Formula & Space group & System & Theory & T_N^MF (HSE06, energy mapping) [K] & HSE06 Weiss constant from a fit to ordered spin states [K] & Width of the magnon spectrum from mapping HSE06 energies of magnetic orders onto a spin model [meV] & HSE06 magnon velocity v$_m$ by the energy-mapping method [km/s] \\
\hline
ScOsO4 & I41md & transition: Néel & HSE06 fit to orders & 541 & -801 & 96 & 27.8 \\